At the r2SCAN+rVV10 level, Cs2(SeH)I (P21/m) shows a mean Bader charge (Cs) of 0.80 e, a mean Bader charge (H) of -0.15 e, a mean Bader charge (Se) of -0.68 e and a mean Bader charge (I) of -0.78 e.

At the r2SCAN level, Ta3Nb6Mo (P21/m) shows an energy of formation of 0.0 eV/atom.

According to r2SCAN+rVV10 shifted to the HSE06 gap, CaBr4 (P-1) has a refractive index at 589 nm (at 27° from c) of 1.80, a refractive index at 589 nm (at 47° from b) of 1.81 and a refractive index at 589 nm (at 42° from a) of 3.35.

At the r2SCAN level, Ca2MoN3 (C2/c) shows a states at the Fermi level of 0.24 per eV per atom.

At the r2SCAN level, Zn2Ti3O8 (R-3m) shows a field gradient Vzz (Zn) of 1.88 ×10²¹ V/m², a field gradient's asymmetry (Zn) of 0.00, a quadrupole coupling size (Zn) of 5.53 MHz, a highest NQR line (Zn) of 1.66 MHz, a field gradient Vzz (Ti) of 7.17 ×10²¹ V/m² and a field gradient's asymmetry (Ti) of 0.28.

At the r2SCAN+rVV10 level, Li2S(111) [Fm-3m] on PbTi3O7(101) [P21/m] shows a work of separation of 0.646 J/m², a shortest distance across of 1.95 Å and an interface dipole of -0.973 eV.

According to r2SCAN, Ti3W (Cmcm) has an energy of formation of 0.1 eV/atom.

At the r2SCAN level, K4PbO4 (P-1) shows an elastic constant (C24) of 1.0 GPa, an elastic constant (C25) of 4.9 GPa, an elastic constant (C26) of 0.4 GPa, an elastic constant (C34) of -5.2 GPa, an elastic constant (C35) of 4.2 GPa and an elastic constant (C36) of 0.8 GPa.

At the r2SCAN level, LiRhH3 (Pm-3m) shows an interband ε2 (0.5 eV) of 3.5, an interband ε2 (0.75 eV) of 3.8, an interband ε2 (1 eV) of 4.3, an interband ε2 (1.25 eV) of 4.3, an interband ε2 (1.5 eV) of 4.0 and an interband ε2 (2 eV) of 4.3.

At the HSE06 + SOC level, holes in Ag2CdSiS4 (I-42m) shows a Seebeck coefficient at 300 K (doping 1e+18 per cm³) of 591 μV/K, a Seebeck coefficient at 300 K (doping 1e+19 per cm³) of 393 μV/K, a Seebeck coefficient at 300 K (doping 1e+20 per cm³) of 196 μV/K and a Seebeck coefficient at 300 K (doping 1e+21 per cm³) of 57 μV/K.

According to PBEsol, SnCd4S3Se2 (R3m) has a mean electron mass of 0.17 m_e.

According to r2SCAN, α-Zr2N2S (at T = 600 K) has a frequency below which heat is carried in 100 nm grains (50%) of 131 cm-1 and a frequency below which heat is carried in 100 nm grains (90%) of 282 cm-1.

According to r2SCAN + SOC, CdGeAsP (I212121) (remark: The undoped crystal's own electrons and holes change the coefficient by 10 μV/K or more up to 10¹⁸ per cm³ at 900 K, and the second set's often at heavier doping and lower temperature too. Those values hang on the gap, and on giving electrons and holes the same relaxation time. r2SCAN usually makes a gap too narrow. HSE06 gives these bands a gap of 1.07 eV) has a undoped Seebeck coefficient with scattering by density of states (600 K) of -540 μV/K and a undoped Seebeck coefficient with scattering by density of states (900 K) of -349 μV/K.

According to r2SCAN+U, CaFe3O5 (Cmcm) has a density of 4.95 g/cm³ and an energy above competing phases of -3 meV/atom.

According to r2SCAN, Y2Mo4Al3C3 i-MAX phase has a states at the Fermi level of 0.57 per eV per atom.

According to r2SCAN, Mn replacing Pd (Mn_Pd) (site 3 of 4) in keithconnite (Pd20Te7) (1/20 substitution) has a substitution energy of -0.2 eV.

According to HSE06, MgBi2HfO6 (R3) (under +4.5% shear between [11-20] and [0001]) has a lowest optical phonon at the zone centre (negative if imaginary) of 57.26 cm⁻¹.

According to r2SCAN+rVV10, a (11-21) slab of C40 tantalum disilicide (P6222) has a surface energy of 2.4 J/m2.

According to r2SCAN, ScSi (scandium monosilicide) (Cmcm) has a states at the Fermi level of 0.49 per eV per atom.

According to GW (G0W0@r2SCAN), BaMgS2 (Pmmn) has a calculated band gap of 4.0 eV.

At the r2SCAN+rVV10 level, Th(C2O4)2·4H2O (C2/c) shows a mean electron mass of 3.10 m_e.

At the r2SCAN level, K3NaW2O8 (C2/c) shows a highest polar longitudinal frequency of 951 cm-1.

According to r2SCAN, YbMo2Al4 (I4/mmm) has a mean Bader charge (Yb) of 1.32 e, a mean Bader charge (Mo) of -0.88 e and a mean Bader charge (Al) of 0.11 e.

At the r2SCAN level, ordered V3Ge0.5Si0.5 (Pm-3) shows a states at the Fermi level of 1.13 per eV per atom.